Simulation summary

tetragonal Ba₂FeWO₆ [I4/mmm], temperature: 300 by Boltzmann equation in r2SCAN+U (remark: without scattering by spins) → average lattice thermal conductivity at 300 K (r2SCAN+U) 4.70 W/mK, lattice thermal conductivity along the least conductive direction at 300 K (BTE, r2SCAN+U) 4.46 W/mK, r2SCAN+U Boltzmann-transport phonon thermal conductivity anisotropy factor (highest/lowest direction) at T = 300 K 1.18